First-principles data

[r2SCAN] Sr2RuMnO6 (P4/mbm, no. 127): cell volume = 235.0 Å³, number of formula units Z = 2, volume per atom = 11.75 Å³
[r2SCAN+rVV10] Na2(NO3)(OH) (P1, no. 1): cell volume (Z = 1) = 99.84 Å³, volume per atom = 12.48 Å³
[r2SCAN] zirconium oxysulfide (ZrOS) (P213, no. 198): cell volume = 187.4 Å³, number of formula units Z = 4
[B3PW91] TlPSSe2 (Immm): cell volume = 592.9 Å³, number of formula units Z = 4
[PET-MAD-S 1.6 (machine-learned potential)] Zr2P2S (P63/mmc, no. 194) (remark: doubtful: it relaxed to a cell whose proportions differ from the given one's by over 8%): cell volume (Z = 2) = 213.4 Å³
[r2SCAN] LiLaIrIn4 (P4/mmm, no. 123): cell volume = 167.5 Å³, number of atoms in the cell = 7
[EAM (force field)] TiTaMo3 (Fmm2, no. 42): cell volume = 327.5 Å³, number of formula units Z = 4
[PBE] Ca2ZrTiO6 (P4mm, no. 99): cell volume = 137.4 Å³, number of atoms in the cell = 10